K2TcCl6 (potassium hexachlorotechnetate) [Fm-3m, #225] by r²SCAN+rVV10 => electron band mass 2.00 m_0
ScInF4 [C2/c] by r2SCAN => electron band mass 2.70 m_0
C6H6S6 [P2_1/c, #14], at p = 3 GPa by TASK => electron band mass 1.43 m_0
K2TlUBr6 [C2/m, #12] by r²SCAN+U => electron band mass 1.40 m_0
LaSH [P-6m2, #187] by AM05 => electron band mass 0.40 m_0
Al6Si5 [R-3c, #167] by r2SCAN => electron band mass 0.25 m_0
Rb2TaSCl5 [I4mm, #107] by r2SCAN (remark: doubtful) => electron band mass 1.78 m_0
CsPaB2O6 [Pmn2_1, #31] by r2SCAN => electron band mass 37.00 m_0
LiRhF5 [C2/c] by r2SCAN => electron band mass 17.00 m_0
2H-strontium nickelate, (11-20) plane strained biaxially by +2.4%, remaining dimensions unchanged by PBEsol (remark: doubtful) => electron band mass 1.31 m_0
Nb9AsO25 [P4/n], +3% uniaxial strain along [110], other dimensions held by r²SCAN+rVV10 (remark: doubtful) => electron band mass 1.25 m_0
Ca2Al2O5 (dicalcium aluminate) [Immm, #71] by PBEsol => electron band mass 0.49 m_0
C10H8I3N2Sb [P-1, #2] by r²SCAN+rVV10 => electron band mass 2.30 m_0
orthorhombic zinc tin nitride [Pna2_1, #33], carriers: electrons by HSE06 with spin-orbit coupling where it matters, over all directions => electron band mass 0.13 m_0
Ba3SbBO3 [P63/mmc] by r²SCAN+rVV10 => electron band mass 1.20 m_0
Mg2ScTaO6 [R3, #146] by PBEsol => electron band mass 1.72 m_0
Li2SrCoO4 [I-42m, #121] by r²SCAN+U => electron band mass 3.50 m_0
MgCrP2O7 [P-1] by r²SCAN+U => electron band mass 3.80 m_0
LaAcS4 [Cm] by r²SCAN+rVV10 => electron band mass 0.65 m_0
Zn6S3Se2Te [R3m, #160] by PBEsol (remark: doubtful: the gap is so narrow that the bands may be inverted) => electron band mass 0.11 m_0
C2N2O6S2 [C2/c, #15], at p = 4.5 GPa by rVV10 (remark: doubtful: the cell isn't fully relaxed) => electron band mass 2.43 m_0
Nd3GaO6 [Cmc2_1, #36] by r2SCAN => electron band mass 0.51 m_0
TiGa2F8 [C2/m, #12] by PBEsol (remark: doubtful) => electron band mass 2.90 m_0
CuC4N2H4Cl2 [C2/m, #12] by r²SCAN+rVV10 => electron band mass 7.90 m_0